Computed values

| Formula | Symmetry | Method | γ_surf [J m⁻²] |
|---|---|---|---|
| (100)-oriented tetragonal AlInZnTe4 surface | I-4, #82 | DFT-r2SCAN | 0.4 |